{"formula": "KLaNbO₅Rb", "sg": "P4/nmm, #129", "xc": "HSE06 hybrid DFT", "unit cell volume (18 atoms) [Å³]": 313.9}
{"formula": "Ni5Pd3Si2Ge6", "sg": "Pm", "xc": "DFT (PBEsol)", "unit cell volume (Z = 1) [Å³]": 221.8}
{"formula": "Mg₃N₄W", "sg": "Pmn2₁, #31", "xc": "HSE06 hybrid DFT", "unit cell volume (16 atoms) [Å³]": 205.1, "volume per atom [Å³]": 12.82}
{"formula": "BaYF5", "sg": "P4/mmm", "xc": "DFT (PBEsol)", "unit cell volume (7 atoms) [Å³]": 96.83}